Computed values

Task: estimate the r2SCAN meta-GGA result for WP2 (space group C2/m).
Answer: interband ε2 at 0.5 eV 20, interband ε2 at 0.75 eV 27, interband ε2 at 1 eV 17, interband ε2 at 1.25 eV 12, interband ε2 at 1.5 eV 10 and interband ε2 at 2 eV 12

Q: What does r2SCAN meta-GGA give for Cr2P(0001) (space group P-62m) (outermost layer Cr3P2, subsurface Cr3P)?
A: The E_vac − EF is 4.2 eV.

Task: estimate the HSE06 hybrid DFT result for selenium on the zinc site (Se_Zn) in MgZn7Se8 (space group F-43m) (site 4b at 0.5 0.5 0.5).
Answer: charge-state transition level (2+/1+) referenced to the VBM 0.23 eV, charge-state transition level (2+/1+) under the CBM 2.26 eV, charge-state transition level (1+/0) referenced to the VBM 0.63 eV, donor ionization energy (1+/0) 1.86 eV, acceptor ionization energy (0/1-) 2.05 eV and charge-state transition level (0/1-) under the CBM 0.44 eV

Q: What does r2SCAN meta-GGA give for CsMg4PAs2 (space group P4/mmm) (at 4.5 GPa)?
A: The calculated band-gap energy is 1.4 eV.

Task: estimate the DFT (PBEsol) result for FeNb2Ga2 (space group P4/mbm).
Answer: net spin moment 0.4 μB/atom

Q: What does r²SCAN with HSE06 band edges give for a hydrogen monovacancy (V_H) in CaH2P2O7 (space group C2/c) (remark: further charges may be stable)?
A: The unpaired electron number in the q = 0 state is 1 and the unpaired electron number in the q = -1 state is 0.00.

Q: What does r²SCAN+SOC give for LuCrO4 (space group I4122)?
A: The spin-only saturation magnetization μ₀M_s is 0.15 T.

Task: estimate the r2SCAN meta-GGA result for YMnIrGe2 (space group I-4m2).
Answer: electric field gradient Vzz at Y -2.07 ×10²¹ V/m², yttrium electric field gradient (EFG) asymmetry parameter 0.28, manganese electric field gradient (EFG) asymmetry parameter 0.93, magnitude of the Mn quadrupole coupling constant 6.88 MHz and frequency of the uppermost Mn NQR line 1.84 MHz